Computed values

cubic sodium tungsten bronze (WNaO3)
functional: GGA-PBEsol
lowest plasma frequency ωp along any direction: 5.41 eV
maximum plasma frequency over all directions: 5.41 eV
r.m.s. velocity on the Fermi surface: 8.23 10⁵ m/s
ρλ figure of merit: 13.8 10⁻¹⁶ Ω m²
resistivity–mean free path product along the most favorable axis: 13.8 10⁻¹⁶ Ω m²
ρ0λ along the worst transport axis: 13.8 10⁻¹⁶ Ω m²

CuBaP (space group P6_3/mmc, No. 194)
functional: r²SCAN
lowest plasma frequency ωp along any direction: 0.98 eV
maximum plasma frequency over all directions: 1.57 eV
r.m.s. velocity on the Fermi surface: 4.11 10⁵ m/s
ρλ figure of merit: 107.3 10⁻¹⁶ Ω m²
resistivity–mean free path product along the most favorable axis: 89.5 10⁻¹⁶ Ω m²
ρ0λ along the worst transport axis: 178.2 10⁻¹⁶ Ω m²

HfRbSe2 (space group R-3m, No. 166)
functional: r2SCAN+rVV10
lowest plasma frequency ωp along any direction: 1.18 eV
maximum plasma frequency over all directions: 4.48 eV
r.m.s. velocity on the Fermi surface: 5.91 10⁵ m/s
ρλ figure of merit: 21.7 10⁻¹⁶ Ω m²
resistivity–mean free path product along the most favorable axis: 15.0 10⁻¹⁶ Ω m²
ρ0λ along the worst transport axis: 195.1 10⁻¹⁶ Ω m²

niobium ditelluride (space group Fd-3m, No. 227)
functional: r2SCAN+rVV10
lowest plasma frequency ωp along any direction: 2.91 eV
maximum plasma frequency over all directions: 2.91 eV
r.m.s. velocity on the Fermi surface: 3.55 10⁵ m/s
ρλ figure of merit: 21.6 10⁻¹⁶ Ω m²
resistivity–mean free path product along the most favorable axis: 21.6 10⁻¹⁶ Ω m²
ρ0λ along the worst transport axis: 21.6 10⁻¹⁶ Ω m²